At the SevenNet-0 (machine-learned potential) level, zincblende CdSe [F-43m] shows a cell volume V of 239.7 Å³ and a number of atoms in the cell of 8. According to r²SCAN+U, the sodium zinc chromium chloride NaZnCrCl6 [P-31c] has a volume of the unit cell of 409.0 Å³ and a number of atoms in the cell of 18. According to DFT-PBEsol, Hf4NbC2N3 [I4mm] has a unit-cell volume of 230.2 Å³ and a number of atoms in the cell of 20. At the PET-OMAD-S (machine-learned potential) level, hcp Re [P63/mmc] shows a conventional cell volume of 29.12 Å³ and a number of atoms in the cell of 2. According to r²SCAN+U, Cs2RbTiF6 [P-1] has a unit cell volume of 200.9 Å³ and a number of atoms in the cell of 10. According to DFT-PBEsol, TaMo3 [P2/m] has a conventional cell volume of 63.38 Å³, a number of atoms in the cell of 4 and a volume per atom of 15.85 Å³. At the DFT-r2SCAN level, the potassium copper fluoride KCuF2 [I4_1/amd] shows a unit-cell volume of 260.8 Å³ and a number of atoms in the cell of 16. At the DFT-r2SCAN level, the barium bismuth oxide Ba5Bi3O [Fmmm] shows a cell volume (72 atoms) of 2832 Å³. At the DFT-PBEsol level, AlTaO2Se2 [Cmmm] shows a unit cell volume (Z = 2) of 183.9 Å³. At the SG4 level, In2SnGeO7 [Cm] shows a unit-cell volume (Z = 2) of 304.6 Å³. According to DFT-r2SCAN, MgCdSeS [Pca2_1] has a conventional cell volume of 409.6 Å³ and a number of formula units Z of 4. At the rigid-ion Morse (force field) level, Sr2ZrSnO6 [Pmm2] (remark: doubtful) shows a unit-cell volume (Z = 1) of 139.5 Å³ and a volume per atom of 13.95 Å³. At the DFT-r2SCAN level, the Ni-Co-Cu-Al compound NiCo2CuAl4 [R-3m] shows a unit cell volume (hexagonal axes) of 282.3 Å³, a number of atoms in the cell of 24 and a volume per atom of 11.76 Å³. According to DFT-r2SCAN, BaCuB2O5 [Pmmm] has a unit cell volume (Z = 2) of 238.5 Å³ and a volume per atom of 13.25 Å³. At the DFT-r2SCAN level, the lanthanum oxide La4O [Pm-3m] shows a unit-cell volume of 140.5 Å³, a number of formula units Z of 1 and a volume per atom of 28.10 Å³. At the DFT-r2SCAN level, Rb2NaAu2 [C2/c] shows a unit cell volume (20 atoms) of 705.4 Å³ and a volume per atom of 35.27 Å³. According to PET-MAD-S 1.6+D3(BJ) (machine-learned potential), tetragonal BaO2 [I4/mmm] has a unit-cell volume of 97.77 Å³ and a number of formula units Z of 2. According to DFT-PBEsol, Ru3NiSi8 [Pmmm] has a cell volume V (12 atoms) of 170.4 Å³. At the DFT-r2SCAN level, the titanium nickel phosphide TiNi4P2 [P4_2/mnm] shows a volume of the conventional unit cell (14 atoms) of 161.4 Å³. At the PET-OMat-S (machine-learned potential) level, L12 Mn3Ge [Pm-3m] shows a cell volume V (Z = 1) of 48.87 Å³. At the DFT-r2SCAN level, the palladium antimonide Pd3Sb [Fm-3m] shows a unit cell volume of 260.2 Å³, a number of formula units Z of 4 and a volume per atom of 16.26 Å³. According to DFT-r2SCAN, the Co-Rh-Pt compound Co3RhPt2 [R32] has a unit cell volume (hexagonal axes, 18 atoms) of 235.8 Å³ and a volume per atom of 13.10 Å³. At the DFT-r2SCAN level, the copper zinc beryllium selenide CuZnBeSe3 [Cc] shows a conventional cell volume of 478.1 Å³, a number of formula units Z of 4 and a volume per atom of 19.92 Å³. At the DFT-r2SCAN level, the lanthanum scandium oxide LaSc3O6 [P6_3/m] shows a volume of the unit cell (Z = 2) of 272.2 Å³. According to DFT-PBEsol, Li2SrOsO6 [Fm-3m] has a conventional cell volume (40 atoms) of 602.7 Å³. According to r²SCAN+rVV10, AgZn2InTe4 [I-42m] has a volume of the conventional unit cell of 492.0 Å³ and a number of formula units Z of 2. According to SCAN+rVV10, HfZrTiS6 [R3] has a unit cell volume (hexagonal axes, 27 atoms) of 579.8 Å³. At the DFT-r2SCAN level, CaPd4Zn2 [Fmmm] shows a volume of the conventional unit cell (Z = 4) of 463.4 Å³. At the DFT (LDA) level, the Hf-Cu compound HfCu2 [P6/mmm] shows a cell volume of 42.05 Å³ and a number of formula units Z of 1. At the DFT-r2SCAN level, the Ru-Rh-Al compound Ru2RhAl3 [P4/mmm] shows a unit cell volume of 79.39 Å³ and a number of formula units Z of 1. At the DFT-r2SCAN level, GaAlSiO4 [Pna2_1] shows a unit cell volume (Z = 4) of 403.5 Å³ and a volume per atom of 14.41 Å³. According to mBEEF, the Ta-Rh-Al compound TaRh2Al3 [P4/mmm] has a cell volume (6 atoms) of 84.17 Å³.